## bismuth oxide (Bi2O3) [P-3m1, no. 164]
DFT (r2SCAN) results
net moment per formula unit: 0.00 μB